DFT results

At the DFT-r2SCAN level, Ir-193 Mossbauer data on intermetallic CaIrIn3Ga [Pmma] shows an Ir isomer shift δ (vs. Ir metal) of -0.33 mm/s.

According to DFT-r2SCAN, Ir-193 Mossbauer data on intermetallic CrRu6Ir2 [C2/m] has an Ir isomer shift δ (vs. Ir metal) of 1.03 mm/s.

According to DFT-r2SCAN, Ir-193 Mossbauer data on La3Ir2Cu2Si4 (lanthanum iridium copper silicide) [Immm] has an Ir isomer shift δ (vs. Ir metal) of -0.02 mm/s.

According to DFT-r2SCAN, Ir-193 Mossbauer data on intermetallic Fe2IrGa [P4/mmm] has an Ir isomer shift δ (vs. Ir metal) of 0.07 mm/s.

At the DFT-r2SCAN level, Ir-193 Mossbauer data on intermetallic IrCuZn3 [C2/m] shows an Ir isomer shift δ (vs. Ir metal) of -0.83 mm/s.

At the DFT-r2SCAN level, Ir-193 Mossbauer data on intermetallic Co2IrGa [F-43m] shows an Ir isomer shift δ (vs. Ir metal) of 0.15 mm/s.

At the DFT-r2SCAN level, the 193Ir Mössbauer spectrum of CeIrH4 [C2/c] shows an Ir isomer shift δ (vs. Ir metal) of 1.18 mm/s.

According to DFT-r2SCAN, Ir-193 Mossbauer data on intermetallic Sc3Ni2Ir [P-3m1] has an Ir isomer shift δ (vs. Ir metal) of 2.22 mm/s.

At the DFT-r2SCAN level, Ir-193 Mossbauer data on BiHfIrO6 (bismuth hafnium iridium oxide) [P-31c] shows an Ir isomer shift δ (vs. Ir metal) of -0.36 mm/s.

At the DFT-r2SCAN level, Ir-193 Mossbauer data on intermetallic Ti2VIr [P42/mmc] shows an Ir isomer shift δ (vs. Ir metal) of 2.16 mm/s.

At the DFT-r2SCAN level, Ir-193 Mossbauer data on Y2Rh3Ir2B4 (yttrium rhodium iridium boride) [Fmmm] shows an Ir isomer shift δ (vs. Ir metal) of 0.94 mm/s.

At the DFT-r2SCAN level, Ir-193 Mossbauer data on intermetallic Y3Ir2In3 [P-62m] shows an Ir isomer shift δ (vs. Ir metal) of 1.44 mm/s.

At the DFT-r2SCAN level, Ir-193 Mossbauer data on intermetallic La3Ir2PdSn3 [P-62m] shows an Ir isomer shift δ (vs. Ir metal) of 0.88 mm/s.

According to DFT-r2SCAN, Ir-193 Mossbauer data on intermetallic Sr2NiIrIn4 [Amm2] has an Ir isomer shift δ (vs. Ir metal) of 0.08 mm/s.

At the DFT-r2SCAN level, Ir-193 Mossbauer data on intermetallic ZrIrPdSn [F-43m] shows an Ir isomer shift δ (vs. Ir metal) of 0.41 mm/s and a ΔEQ(Ir) of 0.00 mm/s.

According to DFT-r2SCAN, Ir-193 Mossbauer data on intermetallic IrPd2Ga2 [Cmmm] has an Ir isomer shift δ (vs. Ir metal) of -1.13 mm/s.